[DFT-LDA] ordered Hg0.4Zn0.6Te(100) (I-4m2, no. 119), 8.8 Å thick layer: surface ionisation energy = 5.13 eV
[HSE06 hybrid DFT] ordered Sr0.2Ca0.8Se(010) (C2/m, no. 12), SrCa4Se5-terminated, with SrCa4Se5 beneath, from the bulk band edges: surface ionisation energy = 5.27 eV
[HSE06 hybrid DFT] Ge2SeTe, sheet (remark: doubtful): ionisation energy = 4.23 eV
[HSE06 hybrid DFT] ZnGeO3 ilmenite(10-14), O-terminated, with 2 O beneath, from the bulk band edges: surface ionisation energy = 8.85 eV